DFT results

Calculations on TiCoAgAl in #119 with PET-OMat-S (machine-learned potential) yield a ΔE_f of -0.08 eV atom⁻¹. Calculations on non-crystalline H9Si91 (density 2.272 g/cm³) with r2SCAN with HSE06's shift (remark: a learned potential made the glass; this method failed a lab check: refractive index) yield a real part of the refractive index at 633 nm of 4.289. With r2SCAN meta-GGA, we obtain for PtCu2Au8 in #12 a Pt 5d orbital occupancy per atom of 9.3, a centroid of the occupied Pt 5d PDOS (E_F = 0) of -2.48 eV, a Cu 3d orbital occupancy per atom of 9.8, a centroid of the occupied Cu 3d PDOS (E_F = 0) of -2.38 eV, an Au 5d orbital occupancy per atom of 9.7 and a centroid of the occupied Au 5d PDOS (E_F = 0) of -4.47 eV. With r2SCAN meta-GGA, we obtain for La2Cu in #164 a lowest zone-center optical phonon frequency (negative if imaginary) of 43.23 1/cm.